MgPb₂I₆ [C2/m, no. 12], ε_[010] = -1.5%, uniaxial; GLLB-SC; calculated bandgap energy 3.93 eV
AuAsP₂O₈ [C2/m, no. 12]; HSE06 hybrid DFT; calculated bandgap energy 3.02 eV